Computed values

Calculations on rhombohedral PuCr4S8 in R-3m, rhombohedral with r²SCAN yield a theoretical E_g^SOC of 0.00 eV.